Calculated properties

Within r2SCAN+rVV10, Sr2Rh3PtBi4 in P-4m2, No. 115 is found to have an energy above hull (E_hull) of 60 meV/atom, a cohesive energy Ec of 4.26 eV per atom, a Fermi-level density of states of 0.57 per eV per atom, a band value of the electronic specific heat coefficient of 13.5 mJ/(mol K²), a crystallographic density Dx of 10.42 g/cm3 and a SOC-corrected formation energy of -0.428 eV per atom.
La8Ir5Cu in I-4 was studied in DFT-r2SCAN, where its energy above hull (E_hull) equals 9 meV/atom, its cohesive energy Ec equals 5.75 eV per atom, its Fermi-level density of states equals 0.23 per eV per atom, its band value of the electronic specific heat coefficient equals 7.4 mJ/(mol K²), its crystallographic density Dx equals 9.64 g/cm3 and its SOC-corrected formation energy equals -0.644 eV per atom.
Within DFT-r2SCAN, Sc6CSb2 in Fm-3m, No. 225 is found to have an energy above hull (E_hull) of 76 meV/atom, a cohesive energy Ec of 4.82 eV per atom, a Fermi-level density of states of 0.52 per eV per atom, a band value of the electronic specific heat coefficient of 11.07 mJ/(mol K²), a crystallographic density Dx of 4.76 g/cm3 and a SOC-corrected formation energy of -0.719 eV per atom.
K2Ga2Sn in I4/mmm, No. 139 was studied in DFT-r2SCAN, where its energy above hull (E_hull) equals 90 meV/atom, its cohesive energy Ec equals 2.33 eV per atom, its Fermi-level density of states equals 0.25 per eV per atom, its band value of the electronic specific heat coefficient equals 2.95 mJ/(mol K²), its crystallographic density Dx equals 3.53 g/cm3 and its SOC-corrected formation energy equals -0.200 eV per atom.
Within DFT-r2SCAN, SrMnHf2N4 in Cmcm, No. 63 is found to have an energy above hull (E_hull) of 24 meV/atom, a cohesive energy Ec of 6.08 eV per atom, a Fermi-level density of states of 0.09 per eV per atom, a band value of the electronic specific heat coefficient of 1.60 mJ/(mol K²), a crystallographic density Dx of 8.83 g/cm3 and a SOC-corrected formation energy of -1.469 eV per atom.
Within DFT-r2SCAN, CaRu2B2 in C2/c, No. 15 is found to have an energy above hull (E_hull) of 10 meV/atom, a cohesive energy Ec of 5.82 eV per atom, a Fermi-level density of states of 0.41 per eV per atom, a band value of the electronic specific heat coefficient of 4.85 mJ/(mol K²) and a crystallographic density Dx of 6.22 g/cm3.
LiCeCu2P2 in P-3m1, No. 164 was studied in DFT-r2SCAN, where its energy above hull (E_hull) equals 0.0 meV/atom, its cohesive energy Ec equals 4.25 eV per atom, its Fermi-level density of states equals 0.26 per eV per atom, its band value of the electronic specific heat coefficient equals 3.60 mJ/(mol K²) and its crystallographic density Dx equals 5.89 g/cm3.
Within DFT-r2SCAN, Sc3AlB4 in Pmmm, No. 47 is found to have an energy above hull (E_hull) of 36 meV/atom, a cohesive energy Ec of 5.82 eV per atom, a Fermi-level density of states of 0.26 per eV per atom, a band value of the electronic specific heat coefficient of 4.88 mJ/(mol K²) and a crystallographic density Dx of 3.50 g/cm3.
Within DFT-r2SCAN, BaPd6Ag6 in Immm, No. 71 is found to have an energy above hull (E_hull) of 18 meV/atom, a cohesive energy Ec of 3.57 eV per atom, a Fermi-level density of states of 0.35 per eV per atom, a band value of the electronic specific heat coefficient of 10.7 mJ/(mol K²) and a crystallographic density Dx of 10 g/cm3.
Ta3Te4Se2 in C2/m, No. 12 was studied in r2SCAN+rVV10, where its energy above hull (E_hull) equals 9 meV/atom, its cohesive energy Ec equals 5.08 eV per atom, its Fermi-level density of states equals 0.34 per eV per atom, its band value of the electronic specific heat coefficient equals 7.29 mJ/(mol K²), its crystallographic density Dx equals 8.81 g/cm3 and its SOC-corrected formation energy equals -0.587 eV per atom.
Within DFT-r2SCAN, Co5GaAl4 in P4/mmm, No. 123 is found to have an energy above hull (E_hull) of 0.0 meV/atom, a cohesive energy Ec of 4.55 eV per atom, a Fermi-level density of states of 0.20 per eV per atom, a band value of the electronic specific heat coefficient of 4.7 mJ/(mol K²) and a crystallographic density Dx of 6.85 g/cm3.
Within DFT-r2SCAN, ScZnGaGe in Pmmm, No. 47 is found to have an energy above hull (E_hull) of 54 meV/atom, a cohesive energy Ec of 3.49 eV per atom, a Fermi-level density of states of 0.40 per eV per atom, a band value of the electronic specific heat coefficient of 3.80 mJ/(mol K²) and a crystallographic density Dx of 6.24 g/cm3.
Within r2SCAN+U, Ba2FeTiO6 in P3m1, No. 156 is found to have an energy above hull (E_hull) of 32 meV/atom, a Fermi-level density of states of 0.17 per eV per atom, a band value of the electronic specific heat coefficient of 4.0 mJ/(mol K²) and a crystallographic density Dx of 6.01 g/cm3.
Within DFT-r2SCAN, RbMnRuAs2 in I-4m2, No. 119 is found to have an energy above hull (E_hull) of 43 meV/atom, a cohesive energy Ec of 3.71 eV per atom, a Fermi-level density of states of 0.52 per eV per atom, a band value of the electronic specific heat coefficient of 6.20 mJ/(mol K²) and a crystallographic density Dx of 5.74 g/cm3.
Within DFT-r2SCAN, HfRuRhIn in F-43m, No. 216 is found to have an energy above hull (E_hull) of 0.0 meV/atom, a cohesive energy Ec of 5.87 eV per atom, a Fermi-level density of states of 0.10 per eV per atom, a band value of the electronic specific heat coefficient of 0.96 mJ/(mol K²), a crystallographic density Dx of 12.5 g/cm3 and a SOC-corrected formation energy of -0.750 eV per atom.
Ba2Pt3ZnSn4 in P-4m2, No. 115 was studied in DFT-r2SCAN, where its energy above hull (E_hull) equals 16 meV/atom, its cohesive energy Ec equals 4.33 eV per atom, its Fermi-level density of states equals 0.45 per eV per atom, its band value of the electronic specific heat coefficient equals 10.5 mJ/(mol K²), its crystallographic density Dx equals 9.52 g/cm3 and its SOC-corrected formation energy equals -0.749 eV per atom.
Sr3La in P6_3/mmc, No. 194 was studied in DFT-r2SCAN, where its energy above hull (E_hull) equals 103 meV/atom, its cohesive energy Ec equals 2.23 eV per atom, its Fermi-level density of states equals 1.41 per eV per atom, its band value of the electronic specific heat coefficient equals 13.28 mJ/(mol K²) and its crystallographic density Dx equals 3.28 g/cm3.
Sr3Sc2HfAs6 in C2/m was studied in r2SCAN+rVV10, where its energy above hull (E_hull) equals 84 meV/atom, its cohesive energy Ec equals 4.61 eV per atom, its Fermi-level density of states equals 0.40 per eV per atom, its band value of the electronic specific heat coefficient equals 11.4 mJ/(mol K²), its crystallographic density Dx equals 5.47 g/cm3 and its SOC-corrected formation energy equals -1.334 eV per atom.
ScTa6C3S6 in C2/m, No. 12 was studied in DFT-r2SCAN, where its energy above hull (E_hull) equals 18 meV/atom, its cohesive energy Ec equals 6.98 eV per atom, its Fermi-level density of states equals 0.24 per eV per atom, its band value of the electronic specific heat coefficient equals 9.0 mJ/(mol K²), its crystallographic density Dx equals 8.84 g/cm3 and its SOC-corrected formation energy equals -1.201 eV per atom.
La2MnFe2 in C2/m, No. 12 was studied in DFT-r2SCAN, where its energy above hull (E_hull) equals 211 meV/atom, its cohesive energy Ec equals 3.88 eV per atom, its Fermi-level density of states equals 0.80 per eV per atom, its band value of the electronic specific heat coefficient equals 9.45 mJ/(mol K²) and its crystallographic density Dx equals 6.59 g/cm3.
Within DFT-r2SCAN, Sc2Pd2Sn in R-3m, No. 166 is found to have an energy above hull (E_hull) of 46 meV/atom, a cohesive energy Ec of 4.76 eV per atom, a Fermi-level density of states of 0.19 per eV per atom, a band value of the electronic specific heat coefficient of 2.30 mJ/(mol K²), a crystallographic density Dx of 7.64 g/cm3 and a SOC-corrected formation energy of -0.852 eV per atom.
BaCu2Au9 in I4_1/amd, No. 141 was studied in DFT-r2SCAN, where its energy above hull (E_hull) equals 15 meV/atom, its cohesive energy Ec equals 3.64 eV per atom, its Fermi-level density of states equals 0.28 per eV per atom, its band value of the electronic specific heat coefficient equals 8.0 mJ/(mol K²), its crystallographic density Dx equals 14.91 g/cm3 and its SOC-corrected formation energy equals -0.253 eV per atom.
Within DFT-r2SCAN, NiRhCuIn in F-43m, No. 216 is found to have an energy above hull (E_hull) of 110 meV/atom, a cohesive energy Ec of 4.24 eV per atom, a Fermi-level density of states of 0.24 per eV per atom, a band value of the electronic specific heat coefficient of 2.24 mJ/(mol K²) and a crystallographic density Dx of 10.18 g/cm3.
TlRa2SbO6 in Fm-3m, No. 225 was studied in DFT-r2SCAN, where its energy above hull (E_hull) equals 0.0 meV/atom, its cohesive energy Ec equals 4.50 eV per atom, its Fermi-level density of states equals 0.016 per eV per atom, its band value of the electronic specific heat coefficient equals 0.4 mJ/(mol K²), its crystallographic density Dx equals 9.39 g/cm3 and its SOC-corrected formation energy equals -2.022 eV per atom.
La2IrPt in Amm2, No. 38 was studied in DFT-r2SCAN, where its energy above hull (E_hull) equals 19 meV/atom, its cohesive energy Ec equals 6.19 eV per atom, its Fermi-level density of states equals 0.49 per eV per atom, its band value of the electronic specific heat coefficient equals 4.56 mJ/(mol K²), its crystallographic density Dx equals 11.24 g/cm3 and its SOC-corrected formation energy equals -0.983 eV per atom.
Within r2SCAN+rVV10, YBi2 in I4/mcm, No. 140 is found to have an energy above hull (E_hull) of 112 meV/atom, a cohesive energy Ec of 3.79 eV per atom, a Fermi-level density of states of 0.39 per eV per atom, a band value of the electronic specific heat coefficient of 2.79 mJ/(mol K²), a crystallographic density Dx of 8.99 g/cm3 and a SOC-corrected formation energy of -0.626 eV per atom.
Ta6W5Mn in Immm was studied in DFT-r2SCAN, where its energy above hull (E_hull) equals 39 meV/atom, its cohesive energy Ec equals 7.64 eV per atom, its Fermi-level density of states equals 0.67 per eV per atom, its band value of the electronic specific heat coefficient equals 18.8 mJ/(mol K²), its crystallographic density Dx equals 17.16 g/cm3 and its SOC-corrected formation energy equals -0.071 eV per atom.
Au5Zn2Al in Pbam, No. 55 was studied in DFT-r2SCAN, where its energy above hull (E_hull) equals 18 meV/atom, its cohesive energy Ec equals 3.19 eV per atom, its Fermi-level density of states equals 0.24 per eV per atom, its band value of the electronic specific heat coefficient equals 4.64 mJ/(mol K²), its crystallographic density Dx equals 14.6 g/cm3 and its SOC-corrected formation energy equals -0.239 eV per atom.
Fe6Si2B in P-62m, No. 189 was studied in DFT-r2SCAN, where its energy above hull (E_hull) equals 0.0 meV/atom, its cohesive energy Ec equals 5.10 eV per atom, its Fermi-level density of states equals 0.36 per eV per atom, its band value of the electronic specific heat coefficient equals 7.74 mJ/(mol K²) and its crystallographic density Dx equals 6.94 g/cm3.
Hf3ZrN in Cm, No. 8 was studied in DFT-r2SCAN, where its energy above hull (E_hull) equals 39 meV/atom, its cohesive energy Ec equals 6.72 eV per atom, its Fermi-level density of states equals 0.30 per eV per atom, its band value of the electronic specific heat coefficient equals 3.60 mJ/(mol K²), its crystallographic density Dx equals 11.31 g/cm3 and its SOC-corrected formation energy equals -0.809 eV per atom.
Within DFT-r2SCAN, Sr2Ir2Zn3Ga in Cm, No. 8 is found to have an energy above hull (E_hull) of 44 meV/atom, a cohesive energy Ec of 3.56 eV per atom, a Fermi-level density of states of 0.49 per eV per atom, a band value of the electronic specific heat coefficient of 9.28 mJ/(mol K²), a crystallographic density Dx of 8.06 g/cm3 and a SOC-corrected formation energy of -0.406 eV per atom.
NiIrO4 in I4_1md, No. 109 was studied in r2SCAN+U, where its energy above hull (E_hull) equals 14 meV/atom, its Fermi-level density of states equals 0.37 per eV per atom, its band value of the electronic specific heat coefficient equals 5.22 mJ/(mol K²), its crystallographic density Dx equals 8.63 g/cm3 and its SOC-corrected formation energy equals -1.005 eV per atom.